r2SCAN+rVV10 run on Cs2MgI2Br2 (I4/mmm) finished: hole mass (in the ab plane) = 0.65 m_e
r2SCAN+rVV10 with HSE06 band edges run on PbTe(100)/trigonal Pr2O3(0001) (remark: 4f levels left out) finished: valence offset (film less substrate) = 2.31 eV, conduction offset (film less substrate) = -2.51 eV
HSE06 run on BaLuCuS3 (Cmcm) finished: onset of strong absorption (10 per μm) = 3.947 eV, reflectance at 589 nm = 21.45 %, refractive index at 589 nm = 2.725, extinction coefficient at 589 nm = 0.000, refractive index at 193 nm = 2.407, extinction coefficient at 193 nm = 1.443
r2SCAN+rVV10 run on Fr2CuO2 (I4/mmm) finished: net moment = 0.2 μB per atom
r2SCAN+rVV10 run on Ba3TaAs4 (Pnma) finished: mean Bader charge (Ba) = 1.33 e, mean Bader charge (Ta) = 1.29 e, mean Bader charge (As) = -1.32 e
r²SCAN run on YAgSeS (Cmm2) finished: volume = 23 Å³ per atom
HSE06 run on AcTcO4Br (C2/m) finished: calculated least direct gap = 1.91 eV
HSE06 + spin-orbit coupling run on Cs2MgH4 (I4/mmm), holes finished: Seebeck coefficient at 900 K (doping 1e+18 per cm³) = 778 μV/K, Seebeck coefficient at 900 K (doping 1e+19 per cm³) = 579 μV/K, Seebeck coefficient at 900 K (doping 1e+20 per cm³) = 381 μV/K, Seebeck coefficient at 900 K (doping 1e+21 per cm³) = 185 μV/K
SCAN+rVV10 run on Ir2Ni4Ga2C (P4/mmm) finished: density of states within about 0.2 eV of the Fermi level = 0.248 states/eV per atom
r2SCAN with HSE06 band edges run on wurtzite ZnS, S monovacancy (V_S) (remark: further charges may be stable) finished: zero phonon line (hole capture at charge +1) = 1.96 eV, relaxation energy (hole capture at charge +1) = 1.14 eV, mean phonon energy (hole capture at charge +1) = 16 meV, lower bound on the Huang Rhys factor (hole capture at charge +1) = 68.9, classical barrier to nonradiative capture (hole capture at charge +1) = 0.15 eV, emission peak if radiative (hole capture at charge +1) = 0.83 eV
r2SCAN+D3(BJ)-ATM run on NaLiCdI4 (P2/m) (remark: doubtful) finished: hole mass (harmonic mean over directions) = 0.939 m_e
r²SCAN run on Mg2Ni2Ge3 (C2/m) finished: interband ε2 (3 eV) = 15, interband ε2 (5 eV) = 9.8
HSE06 run on Cs2MoOBr5 (I4mm) finished: lowest optical phonon at the zone centre (negative if imaginary) = 11.56 cm⁻¹
r2SCAN+U run on olivine MgNiSiO4 finished: nearest neighbours (Si–O) = 1.61 Å, nearest neighbours (Ni–O) = 2.04 Å, nearest neighbours (Mg–O) = 2.07 Å
r2SCAN + spin-orbit coupling run on rock salt PbSe, p-type conduction (remark: The undoped crystal's own electrons and holes change the coefficient by 10 μV/K or more up to 10¹⁸ per cm³ at 300 K, up to 10¹⁹ at 600 K and up to 10²⁰ at 900 K, and the second set's often at heavier doping and lower temperature too. Those values hang on the gap, and on giving electrons and holes the same relaxation time. r2SCAN usually makes a gap too narrow. HSE06 gives these bands a gap of 0.14 eV) finished: highest power factor over relaxation time (300 K) = 37 ×10¹⁰ W/(m K² s), highest power factor over relaxation time (600 K) = 91 ×10¹⁰ W/(m K² s), highest power factor over relaxation time (900 K) = 150 ×10¹⁰ W/(m K² s)
r2SCAN shifted to the HSE06 gap run on CaPdF5 (Immm) finished: calculated onset above band gap = 0.27 eV, onset of direct absorption at 10 per μm = 2.53 eV, direct absorption at 589 nm = 0.00 per μm, efficiency of an ideal solar cell 0.5 μm thick by direct absorption = 11.7 %
r2SCAN+rVV10 run on Tl2DyInI6 (R3) finished: nearest neighbours (Dy–I) = 3.01 Å, nearest neighbours (In–I) = 3.34 Å, nearest neighbours (Tl–I) = 3.46 Å
HSE06+BSE run on BaSnF6 (Fm-3m) finished: binding energy of the lowest direct exciton = 3.324 eV, energy of the lowest bright exciton = 5.616 eV, refractive index at 589 nm with excitons = 1.423
HSE06 run on GaNb4Te4Se4 (F-43m) finished: sizes of the largest moments within atomic spheres (Nb) = 0.27 μB
r²SCAN run on Li3MnNp3Se8 (R-3m) finished: states at the Fermi level = 0.42 per eV per atom
TASK run on cubic Cs2HfBr6, fixed Cs2PoBr6 cell finished: calculated smallest direct gap = 4.555 eV
r²SCAN run on ordered In0.5Ga0.5 (Pmmn) finished: electrons per atom (filled shells, Ga 4p) = 1.8, band centre from the Fermi level (filled shells, Ga 4p) = -3.99 eV
r²SCAN run on K2LiPO4 (C2/m) finished: mean electron mass = 0.53 electron masses
HSE06 run on GaPO2S2 (P1) finished: calculated band gap = 4.3 eV